Computed values

MACE-MPA-0 (machine-learned potential) predicts that BaSrLaRuO6 (R3) (remark: not the ground state) has a formation energy of -2.51 eV per atom.